First-principles data

| Crystal | Symmetry | System | Functional | Polar phonon's effective energy [meV] | Longitudinal modulus, as AMSET was given it [GPa] |
|---|---|---|---|---|---|
| Lu4C3 | I-43d | temperature: 300, carriers: electrons, doping: 19 | r2SCAN meta-GGA | 38 | 158 |